Computed values

Q: What does r2SCAN+rVV10 give for Ba₇Fe₆S₁₄ (C2/c)?
A: The mean Bader basin volume (Ba) is 26.9 Å³, the mean Bader basin volume (Fe) is 12.1 Å³ and the mean Bader basin volume (S) is 30.2 Å³.

Task: estimate the DFT-r2SCAN result for Ba2Rh5As4 (Fmmm).
Answer: mean Bader basin volume (Ba) 25.1 Å³, mean Bader basin volume (Rh) 19.2 Å³ and mean Bader basin volume (As) 18.9 Å³

Task: estimate the r2SCAN+rVV10 result for BaCaMgSe3 (Cmcm).
Answer: mean Bader basin volume (Ba) 28.1 Å³, mean Bader basin volume (Ca) 13.7 Å³, mean Bader basin volume (Mg) 6.3 Å³ and mean Bader basin volume (Se) 40.2 Å³

Task: estimate the r2SCAN+rVV10 result for B₁₇H₁₇S₂ (P1̄).
Answer: mean Bader basin volume (B) 6.2 Å³, mean Bader basin volume (H) 10.5 Å³ and mean Bader basin volume (S) 25.3 Å³

Task: estimate the DFT-r2SCAN result for V₄WAl (Cmmm).
Answer: mean Bader basin volume (V) 12.4 Å³, mean Bader basin volume (W) 22.2 Å³ and mean Bader basin volume (Al) 12.8 Å³

Q: What does r2SCAN+rVV10 give for C₆H₈ClCuN₂ (C2/c)?
A: The mean Bader basin volume (N) is 12.5 Å³, the mean Bader basin volume (H) is 6.1 Å³, the mean Bader basin volume (Cu) is 13.5 Å³, the mean Bader basin volume (C) is 9.7 Å³ and the mean Bader basin volume (Cl) is 30.6 Å³.

Q: What does DFT-r2SCAN give for Na₂Zn(CO₃)₂ (R3̄)?
A: The mean Bader basin volume (Na) is 8.1 Å³, the mean Bader basin volume (Zn) is 8.7 Å³, the mean Bader basin volume (C) is 3.1 Å³ and the mean Bader basin volume (O) is 13.8 Å³.

Task: estimate the r2SCAN+U result for La₃CrTi₃O₁₂ (P1).
Answer: mean Bader basin volume (La) 17.2 Å³, mean Bader basin volume (Cr) 7.4 Å³, mean Bader basin volume (Ti) 6.7 Å³ and mean Bader basin volume (O) 12.7 Å³